DFT results

Formula; Symmetry; System; Functional; Remark; Result
Ca2Ni2Ge2N; C2/m; -; r2SCAN; -; "real dielectric function ε_1(633 nm) 0.02; imaginary permittivity ε″ at 633 nm 9.8"
lithium calcium germanate; No. 121; Ca monovacancy; HSE06; -; "charge-state transition level (2+/-) referenced to the VBM 0.96 eV; charge-state transition level (2+/-) under the CBM 5.22 eV; charge-state transition level (-/2-) referenced to the VBM 1.14 eV; charge-state transition level (-/2-) under the CBM 5.03 eV"
beta-germanium diselenide; -; Dy substituting for Ge, at (0.17, 0.15, 0.28) on a 4e lattice site; HSE06; 4f levels left out; "charge-state transition level (+/-) referenced to the VBM 1.01 eV; charge-state transition level (+/-) under the CBM 1.51 eV"
beta-silicon nitride; No. 176; Al-O pair (Al_{Si}–O_{N}); HSE06; the host may rearrange around Al_Si–O_N(-2); net magnetic moment of the defect with charge -2 0 μB
Rb2S(111)/Cu2O(111); -; -; r2SCAN+rVV10; -; "ideal work of separation (W_sep) 0.589 J/m^2; shortest nearest-neighbor distance across the interface 2.14 Å; dipole potential step across the interface -2.28 eV"
NaCl-type neptunium nitride; -; neutral N monovacancy, 32-atom supercell, N-rich conditions; PBEsol+D4; -; energy of formation 3.99 eV
Y3PtZn2; No. 164; -; PBEsol; -; "frequency of the lowest Γ-point optical mode (negative values denote imaginary frequencies) 51.98 1/cm; basal-plane ρ_e-ph at 300 K 41.88 μΩ·cm; c-axis resistivity due to electron-phonon scattering at 300 K 58.78 μΩ·cm; electron-phonon coupling constant λ 0.472; conduction-electron mean free path at 300 K 4.089 nm"
ScNb2Al4; No. 139; -; SevenNet-0 (machine-learned potential); -; frequency of the lowest Γ-point optical mode (negative values denote imaginary frequencies) 12.48 1/cm
spinel MgRh2O4; -; -; r2SCAN; -; "elastic shear modulus 58 GPa; Young's modulus of elasticity 157 GPa"
CuScS2; No. 62; -; r2SCAN; -; "electron m* (∥ b) 0.48 m_e; effective mass of electrons along the crystallographic c axis 2.0 m_e; electron m* (∥ a) 4.5 m_e"
WNi3; No. 194; -; r2SCAN; -; E_f 0.01 eV atom⁻¹
Ta4CoB; P4/mcc; -; r2SCAN; metallic, and in good metals electrons carry most of the heat; "K/μ 1.88; longitudinal wave speed c_L 5.27 km/s; v_t 2.94 km/s; average sound velocity 3.27 km/s; Debye temperature θ_D 400 K; lower limit of lattice thermal conductivity 1.0 W/mK"